At the PBEsol level, Mg2LaInSi in I4mm, tetragonal shows a unit-cell volume (Z = 2) of 233.5 Å³.
According to r2SCAN, Hf2Mn3Ge in P63/mmc (remark: doubtful) has a unit-cell volume of 192.9 Å³ and a number of atoms in the cell of 12.
According to PBEsol, AuS in Fm-3m, cubic has a unit-cell volume (Z = 4) of 138.6 Å³.
At the r2SCAN level, SrNdNi2 in R3m shows a unit-cell volume (hexagonal axes) of 641.5 Å³ and a number of atoms in the cell of 24.
At the PBEsol level, IrFe2Pt in P4/mmm, tetragonal shows a unit-cell volume (Z = 1) of 52.43 Å³.
According to r2SCAN, TiSi4C5 in I-4, tetragonal has a unit-cell volume of 217.6 Å³, a number of formula units Z of 2 and a volume per atom of 10.88 Å³.
According to r2SCAN+rVV10, ZnAlPS in R3m, rhombohedral has a unit-cell volume (hexagonal axes) of 238.6 Å³ and a number of atoms in the cell of 12.
At the r2SCAN level, AgBi2ScS5 in Cmc21, orthorhombic shows a unit-cell volume of 857.9 Å³ and a number of formula units Z of 4.